We ran DFT-r2SCAN on Ga3Al2N2Sb3 (R3m) and found that its volume of the conventional unit cell (hexagonal axes) is 644.7 Å³, its number of atoms in the cell is 30 and its volume per atom is 21.49 Å³.
We ran DFT-PBE on Cd6S5Se (P3m1) and found that its volume of the conventional unit cell is 317.6 Å³ and its number of formula units Z is 1.
When Cr3B4 (Immm) is calculated with DFT-r2SCAN, the volume of the conventional unit cell is 114.8 Å³, the number of atoms in the cell is 14 and the volume per atom is 8.200 Å³.
We ran PET-OMat-S (machine-learned potential) on PdNi3Ge2Si2 (Pm) and found that its volume of the conventional unit cell (Z = 1) is 109.1 Å³ and its volume per atom is 13.64 Å³.
When Hf2BSe (P63/mmc) is calculated with DFT-PBEsol, the volume of the conventional unit cell is 131.5 Å³, the number of atoms in the cell is 8 and the volume per atom is 16.44 Å³.
We ran PET-MAD-S 1.6+D3(BJ) (machine-learned potential) on In7P3Sb4 (R3m) and found that its volume of the conventional unit cell (hexagonal axes) is 1273 Å³ and its number of atoms in the cell is 42.
We ran DFT-HSE06 on Ba3Mn3O7 (Cc) and found that its volume of the conventional unit cell (52 atoms) is 808.6 Å³.
We ran r2SCAN+D3(BJ)-ATM on cubic Ba2BiTaO6 and found that its volume of the conventional unit cell is 633.2 Å³, its number of formula units Z is 4 and its volume per atom is 15.83 Å³.
We ran DFT-PBEsol on perite (PbBiO2Cl) and found that its volume of the conventional unit cell is 383.2 Å³ and its number of formula units Z is 4.
We ran DFT-r2SCAN on YIn2Ga2N5 (Imm2) and found that its volume of the conventional unit cell (20 atoms) is 285.3 Å³.
When Ag3Sn (Pm-3m) is calculated with DFT-PBE, the volume of the conventional unit cell (Z = 1) is 77.70 Å³.
When SrPtSb2 (P2_1/m) is calculated with r2SCAN+rVV10, the volume of the conventional unit cell is 212.5 Å³ and the number of atoms in the cell is 8.